BiPb2NbO6 in P4/mmm by MACE-MPA-0 (machine-learned potential) -> cell volume V (Z = 1) 156.7 Å³
ZnHg$_{2}$CdS$_{4}$ in P3m1 by HSE03 -> unit cell volume 195.6 Å³, number of formula units Z 1
GaIn$_{2}$As$_{3}$ in Imm2 by MACE-MPA-0 (machine-learned potential) -> conventional cell volume 332.7 Å³, number of atoms in the cell 12
W$_{3}$Ta$_{2}$ in R-3m by MACE-MPA-0 (machine-learned potential) -> unit cell volume (hexagonal axes, Z = 3) 252.5 Å³, volume per atom 16.83 Å³